Simulation summary

Formula, Space group, Case, Method, Remark, Result
monoclinic Sr2CN2Cl2, C2/m, "Li substituting for Sr, in the growth limit that most favours this defect", r2SCAN with HSE06 band edges, further charges may be stable, formation energy ΔEf with the Fermi level at the center of the bandgap 1.57 eV
layered antiperovskite Li7O2Br3, -, -, HSE06, -, calculated minimum direct band gap 6.23 eV; calculated Eg (with SOC) 5.93 eV
monoclinic Bi2Ag2RbNa3, Pm, -, r2SCAN, -, lowest zone-center optical phonon frequency (negative if imaginary) 42.89 cm-1
cubic AlZnAuCu, F-43m, -, r2SCAN, -, volume-normalised absorption cross-section of a small spherical particle in water over 400–700 nm 12 μm²/μm³; volume-normalised absorption cross-section of a small spherical particle in water over 700–1350 nm 5.2 μm²/μm³
Au2Zn3, Cmcm, "wavelength: 633, thickness: 10", "r2SCAN+rVV10, from the optical spectrum", -, Drude plasma frequency 7.81 eV
Cu3Au2, C2/m, -, r2SCAN, -, volume per atom 14.0 Å³/atom
orthorhombic Al2ZnAg3, Pmmn, -, r2SCAN, -, 44 component of the elastic stiffness tensor in Voigt notation 49.4 GPa; 55 component of the elastic stiffness tensor in Voigt notation 40.8 GPa; 66 component of the elastic stiffness tensor in Voigt notation 46.5 GPa
orthorhombic Ag2TeSeS2, Cmc2_1, -, r2SCAN+rVV10, -, energy offset between the first and second valence bands 0.00 eV
monoclinic C10H8N6, P2_1, -, r2SCAN+rVV10 shifted to the HSE06 gap, -, index of refraction at 7° to the a-axis for a wavelength of 589 nm 1.61; refractive index n along [010] at λ = 589 nm 2.04; index of refraction at 589 nm almost perpendicular to the ab-plane 2.09
HfZrMo4O16, C2, -0.5% biaxial strain in the (001) plane, vdW-DF2, doubtful, harmonic mean of the directional hole effective masses 2.158 m_0
trigonal Pt2MgCaGe2, P-3m1, -, r2SCAN, -, unscreened Drude ħω_p 5.81 eV; minimum unscreened plasma energy over polarizations 3.23 eV; energy of the lowest plasmon mode 15.58 eV; plasmonic figure of merit −ε′/ε″ at 633 nm 0.47; solar energy absorption of an opaque layer 41 %; daylight transmission at 10 nm thickness 46 %
monoclinic MnTlNa2F8, C2/m, -, r2SCAN + spin-orbit coupling, -, magnetocrystalline anisotropy constant 0.35 MJ/m³; MCA energy 0.36 meV per magnetic atom; magnetocrystalline anisotropy field μ₀H_A 3.1 T; dimensionless magnetic hardness (κ) 2.36; theoretical maximum energy product 16 kJ/m³; spin magnetization 0.28 T
MoO3-II, -, interstitial O, r2SCAN+rVV10 with HSE06 band edges, -, charge-state transition level (+1/0) referenced to the VBM 1.75 eV; donor ionization energy (+1/0) 1.54 eV; charge-state transition level (0/-2) referenced to the VBM 2.85 eV; charge-state transition level (0/-2) under the CBM 0.44 eV
tetragonal CuAg2Mo2, I4mm, 8 GPa, r2SCAN, -, lowest zone-center optical phonon frequency (negative if imaginary) 86.60 cm-1
orthorhombic TiNb3N3, Immm, -, LDA, -, volume per atom 11.2 Å³/atom
cubic Y2O3, Ia-3, "Ni hopping between interstitial positions, bixbyite, 2+ charge state, unpaired electrons: 2", HSE06, -, migration barrier in all three dimensions 1.23 eV
tetragonal AlPt15Mn4, P4/mmm, -, r2SCAN, -, modulus of the Mn atomic spin moment with SO coupling 4.05 μ_B; net μ_spin (SOC) 18.08 μB per formula unit
trigonal Fe2NbCa3S9, P-3m1, at the lattice parameters of Sr3NbFe2S9, HSE06, -, calculated VBM–CBM gap 0.00 eV
tetragonal Li3SbS4, I4/mmm, 1.5 GPa, r2SCAN+D4, "doubtful: the average over energy may be far from the value at the Fermi level itself, and can even change the other way", density of states N(E) averaged over approximately EF ± 0.2 eV 0.463 states/eV per atom
orthorhombic Al4GaSb5, Imm2, -, r2SCAN, -, binding energy Eb of the Frohlich hole polaron 4 meV; electron polaron binding energy (Fröhlich model) 3 meV
amorphous Te–O (33.3 at.% Te and 66.7 at.% O), -, "Cl substituting for O, average over sites", HSE06, this method missed its lab check; a learned potential made the glass, vertical CTL (0 → +1) vs. VBM 0.67 eV; vertical trap depth below the conduction band edge for q = 0 → +1 3.23 eV; vertical CTL (0 → -1) vs. VBM 3.19 eV; vertical trap depth below the conduction band edge for q = 0 → -1 0.71 eV
Zr3Pd2Al, P4/mmm, -, r2SCAN, -, plasma frequency 4.44 eV; root-mean-square Fermi velocity 3.93 ×10⁵ m/s; bulk resistivity × electron mean free path 10.7 ×10⁻¹⁶ Ω m²; lowest free-carrier plasma energy 4.43 eV; largest principal plasma frequency 4.44 eV; figure of merit ρλ along the optimal transport axis 10.3 ×10⁻¹⁶ Ω m²
orthorhombic CdMg2Se2Te, Cmc2_1, uniaxially strained by -2% along [100], r2SCAN+D3(BJ), -, calculated VBM–CBM gap 2.38 eV
tetragonal InAu5Co4, P4/mmm, at the lattice parameters of Co4Pt5In, r2SCAN, -, density of states N(E) averaged over approximately EF ± 0.2 eV 0.516 states/eV per atom; spin polarization P close to the Fermi level -49.65 %; maximum atom-resolved spin moment 1.991 μ_B
CrFeB3, Cmcm, -, r2SCAN, -, ε2 at 0.5 eV excluding the intraband (Drude) term 45; ε2 at 0.75 eV excluding the intraband (Drude) term 42; ε2 at 1 eV excluding the intraband (Drude) term 36; ε2 at 1.25 eV excluding the intraband (Drude) term 31; ε2 at 1.5 eV excluding the intraband (Drude) term 27; ε2 at 2 eV excluding the intraband (Drude) term 23
cubic Bi2Ca6NS, Fm-3m, -, r2SCAN+rVV10, -, ε2 at 0.5 eV excluding the intraband (Drude) term 9.3; ε2 at 0.75 eV excluding the intraband (Drude) term 6.1; ε2 at 1 eV excluding the intraband (Drude) term 5.7; ε2 at 1.25 eV excluding the intraband (Drude) term 3.4; ε2 at 1.5 eV excluding the intraband (Drude) term 1.4; ε2 at 2 eV excluding the intraband (Drude) term 0.69
orthorhombic La5Si2C2, Pbam, -, r2SCAN, -, partial DOS of La 5d states at EF per eV and La atom 0.17; partial DOS of La 4f states at EF per eV and La atom 0.029; partial DOS of Si 3p states at EF per eV and Si atom 0.084; partial DOS of C 2p states at EF per eV and C atom 0.046
Cd2SiO4, I-42d, on the lattice of Zn2SiO4, PBEsol, -, lowest zone-center optical phonon frequency (negative if imaginary) 35.13 cm-1
tetragonal Al8AuY2, P4/mmm, -, r2SCAN, -, partial DOS of Y 4d states at EF per eV and Y atom 0.51; partial DOS of Au 5d states at EF per eV and Au atom 0.079; partial DOS of Al 3p states at EF per eV and Al atom 0.25
hexagonal TlRuLa3, P6_3/m, -, r2SCAN, -, mean net atomic charge of La from Bader analysis 1.07 e; mean net atomic charge of Ru from Bader analysis -1.43 e; mean net atomic charge of Tl from Bader analysis -1.78 e
triclinic V2GaO5, P-1, -, r2SCAN+U, -, incompressibility 210 GPa
orthorhombic Zn3AgBa, Fmm2, -, r2SCAN, "metallic, and in good metals electrons carry most of the heat", Pugh's ratio B/G 4.74; longitudinal speed of sound 3.11 km/s; shear wave velocity 1.26 km/s; Debye velocity 1.43 km/s; characteristic Debye temperature Θ 151 K; κ_min 0.39 W/(m·K)